- La₂Ir (space group Pnma): r2SCAN volume 28 Å^3/atom